DFT results

r²SCAN predicts that ZnMg2Ba in Cmcm, No. 63 has a volume of the unit cell of 473.8 Å³ and a number of atoms in the cell of 16.
MACE-MPA-0 (machine-learned potential) gives SnSi2S5O in P1, No. 1 a volume of the unit cell (9 atoms) of 209.1 Å³ and a volume per atom of 23.23 Å³.
r2SCAN+rVV10 gives La3Mg7In4 in Immm a unit cell volume (Z = 2) of 735.0 Å³.
r2SCAN+rVV10 predicts that Cu2O (red copper oxide) in Fm-3m, No. 225 has a unit cell volume (Z = 4) of 131.0 Å³.
BLYP gives NiS (nickel sulphide) in Fm-3m, No. 225 a volume of the unit cell of 114.1 Å³ and a number of atoms in the cell of 8.
GGA-PBEsol predicts that CeSrI4 in C2/c, No. 15 has a volume of the unit cell of 890.8 Å³ and a number of formula units Z of 4.
GGA-PBEsol predicts that KYSeS in C2/m (remark: doubtful: it relaxed to a cell whose proportions differ from the given one's by over 8%) has a unit cell volume of 430.8 Å³, a number of formula units Z of 4 and a volume per atom of 26.93 Å³.
GGA-PBEsol gives HgBe3S3Se in P3m1 a cell volume (8 atoms) of 138.2 Å³.
r2SCAN+D3(BJ) predicts that K2Fr4IBr5 in Cm, No. 8 has a unit cell volume of 1116 Å³, a number of formula units Z of 2 and a volume per atom of 46.51 Å³.
PET-OMat-S (machine-learned potential) gives TiCr2AlC2 (chromium titanium aluminium carbide) in P63/mmc, No. 194 a unit cell volume (12 atoms) of 131.6 Å³.
r²SCAN predicts that PdBa2S in P4/mmm, No. 123 has a unit-cell volume of 133.4 Å³ and a number of formula units Z of 1.
PET-OMAD-S+D3(BJ) (machine-learned potential) predicts that In2AsSb in P-4m2 has a unit-cell volume of 121.1 Å³, a number of atoms in the cell of 4 and a volume per atom of 30.28 Å³.
GGA-PBEsol predicts that Rh2ErSi3 in P6/mmm, No. 191 has a unit-cell volume (24 atoms) of 369.4 Å³.
r2SCAN+rVV10 gives CsLa2AgSe4 in Cmcm a cell volume (Z = 4) of 995.5 Å³.
MACE-MPA-0 (machine-learned potential) gives hexagonal manganese monotelluride a unit cell volume (Z = 2) of 95.69 Å³.
PET-OMAD-S (machine-learned potential) gives SnZn8Sr4GeSi6 in I-42m, No. 121 a unit cell volume of 773.1 Å³ and a number of formula units Z of 2.
mBEEF predicts that FeSc6Se2 in P-62m, No. 189 has a cell volume V of 177.4 Å³ and a number of formula units Z of 1.
r²SCAN gives Pt4Pd2La2P in I4/mmm, No. 139 a cell volume (Z = 2) of 339.3 Å³ and a volume per atom of 18.85 Å³.
r2SCAN+rVV10 gives PbSeBr6 in R-3, No. 148 a conventional cell volume (hexagonal axes, Z = 3) of 745.7 Å³.
r²SCAN predicts that BiNa3O4 in P2/c, No. 13 has a unit cell volume (16 atoms) of 207.4 Å³ and a volume per atom of 12.96 Å³.
GGA-PBEsol predicts that Na2TeO3 (sodium tellurate(IV)) in P321, No. 150 has a unit cell volume (Z = 2) of 184.6 Å³.
r2SCAN+rVV10 predicts that Al5Lu2GdO12 in I41/acd, No. 142 has a volume of the conventional unit cell (Z = 8) of 1702 Å³.
r2SCAN+rVV10 predicts that NaBiS2 (sodium bismuth disulfide) in I41/amd, No. 141 has a cell volume V (16 atoms) of 367.2 Å³ and a volume per atom of 22.95 Å³.
r²SCAN gives Zn17Tm2 in R-3m, No. 166 a unit cell volume (hexagonal axes, Z = 3) of 869.8 Å³ and a volume per atom of 15.26 Å³.
OFR2 gives Zr7C3Te6 in P-31m, No. 162 a unit cell volume of 342.6 Å³ and a number of formula units Z of 1.
r²SCAN gives RuGa5O4 in P4/mmm, No. 123 a unit-cell volume (10 atoms) of 129.8 Å³.
r²SCAN gives Sc5SbBi4 in I4/m a unit-cell volume (20 atoms) of 537.0 Å³ and a volume per atom of 26.85 Å³.
r²SCAN gives Hf2CB in I41/amd a conventional cell volume of 211.1 Å³, a number of atoms in the cell of 16 and a volume per atom of 13.19 Å³.
PBE+U gives Ga9Au2Gd2Dy in C2/m, No. 12 a volume of the unit cell of 548.2 Å³ and a number of formula units Z of 2.
HSE06+D3 predicts that In3SeCl7 in P3m1, No. 156 has a unit cell volume of 284.5 Å³ and a number of atoms in the cell of 11.
r2SCANh predicts that YSc2N3 in P-3m1 has a unit cell volume of 74.46 Å³, a number of atoms in the cell of 6 and a volume per atom of 12.41 Å³.
BLYP+D3(BJ) gives TlGa3AlN5 in R3m a volume of the conventional unit cell (hexagonal axes, Z = 3) of 380.9 Å³.